DFT results

compound & symmetry & system & functional & δ(Sn) relative to CaSnO$_3$ or SnO$_2$ [mm/s] & Mössbauer quadrupole splitting of tin [mm/s] & zz component of the Sn electric-field-gradient tensor in its principal axis system [×10²¹ V/m²] & asymmetry parameter of the electric field gradient at Sn \\
\hline
Y$_3$Ag$_3$SnSe$_8$ & R$\bar{3}$m, #166 & 119Sn Mössbauer spectroscopy & r²SCAN+rVV10 & 1.45 & 0.22 & -2.67 & 0.00 \\
SrCaSn$_4$ & F$\bar{4}$3m, #216 & 119Sn Mössbauer spectroscopy & r2SCAN meta-GGA & 2.46 & -0.78 & 9.43 & 0.00 \\
CaZnSn & P6$_3$mc, #186 & 119Sn Mössbauer spectroscopy & r2SCAN meta-GGA & 1.80 & -0.31 & 3.75 & 0.00 \\
Pd$_3$Sn & Pmmn, #59 & 119Sn Mössbauer spectroscopy & r2SCAN meta-GGA & 1.44 & -0.23 & 2.62 & 0.54 \\